Mg2Ge4S3Se3 (#8) by GW (G0W0 from r2SCAN) → calculated Eg 0.84 eV
SnZnCu2S2Se2 (#42) by CAM-B3LYP → calculated Eg 3.53 eV
Rb2Te5 (#12) by HSE06 hybrid DFT → calculated Eg 0.83 eV
Au6TaSb (#123) by HSE06 hybrid DFT → calculated Eg 0.00 eV
Al8Ni2Rh3AgIr2 (#38) by r2SCAN meta-GGA → calculated Eg 0.00 eV
Zr3Se4 (C2/m) by HSE06 hybrid DFT → calculated Eg 0.00 eV
NdGaTe2 (P21/m) by HSE06 hybrid DFT (remark: 4f levels left out) → calculated Eg 1.28 eV
C4H4Al2Br6N2 (#14) by HSE06 hybrid DFT → calculated Eg 3.04 eV
VFe2Se3 (#11) by HSE06 hybrid DFT → calculated Eg 0.55 eV
Pt2Si (#189) by HISS → calculated Eg 0.00 eV
scheelite NbLuO4 (#88) by HSE06 hybrid DFT → calculated Eg 5.35 eV
RbGeVSe3 (P21/m) by HSE06 hybrid DFT → calculated Eg 0.11 eV